Calculated properties

r²SCAN gives Sc6MgIn5 in Immm a bare intraband plasma frequency ħω_p of 2.83 eV, a smallest principal value of unscreened ħω_p of 2.73 eV, a lowest plasmon energy ħω_pl of 12.60 eV, a LSPR quality factor −ε′/ε″ (λ = 633 nm) of 0.09, a solar absorptance at zero transmittance of 44 % and a T_vis of a 10 nm film of 24 %.
HSE06 with spin–orbit coupling gives conduction-band electrons in PON in Cc a S at carrier concentration 1e+18 cm⁻³ and T = 600 K of -595 μV K⁻¹, a S at carrier concentration 1e+19 cm⁻³ and T = 600 K of -398 μV K⁻¹, a S at carrier concentration 1e+20 cm⁻³ and T = 600 K of -209 μV K⁻¹ and a S at carrier concentration 1e+21 cm⁻³ and T = 600 K of -76 μV K⁻¹.
GGA-PBEsol gives BaSr3AsGe3 in Pmm2 a min. optical phonon freq. at Γ (imag. as negative) of 39.23 cm⁻¹.
r²SCAN predicts that Na4PaU3N8 in R-3m has a magnitude of ms(U) with SOC of 0.83 μ_B and a net spin moment μS from a spin-orbit calculation of 0.91 μB per formula unit.
r2SCAN+U gives VOF in Pnma an effective valence band density of states (300 K) of 2.5e+20 per cm³, an energy separation to the next valence band of the same spin of 0.00 eV and a separation of the valence-band edges of the two spin channels of 2.22 eV.
HSE predicts that a Te_Al center in a-O0.6La0.2Al0.2 (site-averaged) (remark: this method missed its lab check; a learned potential made the glass; often inside a band) has a vertical defect level above Ev, charge state +2 to +3 of -0.05 eV, a vertical trap depth below the conduction band edge for q = +2 → +3 of 5.32 eV, a vertical defect level above Ev, charge state +1 to +2 of -0.30 eV, a vertical trap depth below the conduction band edge for q = +1 → +2 of 5.56 eV, a vertical defect level above Ev, charge state +1 to 0 of 5.28 eV and a vertical trap depth below the conduction band edge for q = +1 → 0 of 0.00 eV.
r²SCAN predicts that Al2Ti4N3 in P-3m1 has a volume of 11.9 A^3/atom.
r²SCAN predicts that CaCuSb in P63/mmc has an average Bader charge of Ca of 1.43 e, an average Bader charge of Cu of -0.27 e and an average Bader charge of Sb of -1.16 e.
HSE gives alluaudite-type NaCu4(AsO4)3 a calculated bandgap energy of 3.85 eV.
r2SCAN with HSE06 band edges predicts that a Ca_In center in CaInF5 in C2/c (under the most favorable growth conditions for the defect) (remark: further charges may be stable) has a formation energy ΔEf with the Fermi level at the center of the bandgap of 0.61 eV.
r²SCAN predicts that BaPtNpO6 in P312 has an effective valence band density of states (300 K) of 1.7e+20 per cm³, an energy separation to the next valence band of the same spin of 0.00 eV and a separation of the valence-band edges of the two spin channels of 0.01 eV.
r²SCAN predicts that Zr on Al's site next to interstitial H in α-Al2O3 in R-3c has a metastable (+2/+1) thermodynamic transition level above the valence band edge of 4.36 eV and a metastable (+1/0) thermodynamic transition level above the valence band edge of 2.36 eV.
r²SCAN predicts that Ti3Ni4Bi4 in I-42m (remark: without LO-TO splitting) has a highest optical phonon frequency at Γ of 257 cm⁻¹.
r2SCAN shifted to the HSE06 gap gives Eu5(BO3)3F in Pnma a refractive index along the a axis at 589 nm of 2.07, a real part of the refractive index for E ∥ b at 589 nm of 2.03 and an index of refraction along c at a wavelength of 589 nm of 2.01.
r²SCAN predicts that AgCrZrS4 in P2/m has a mean-field ordering temperature of 111 K and a magnon energy bandwidth of 34 meV.
r²SCAN gives Pd12Cu6Sn in R-3 a Pd 4d orbital occupancy per atom of 9.4, a Pd 4d-band center vs. EF (occupied states) of -2.63 eV, a Cu 3d orbital occupancy per atom of 9.8, a Cu 3d-band center vs. EF (occupied states) of -2.12 eV, a Sn 5s orbital occupancy per atom of 1.3 and a Sn 5s-band center vs. EF (occupied states) of -8.46 eV.